{"compound": "Hf4GaP", "space_group": "I422, No. 97", "method": "r2SCAN meta-GGA", "CIELAB lightness L*": 74, "a*": 1, "CIELAB b* (+ yellow, − blue)": 0.00, "CIELAB chroma C*": 1}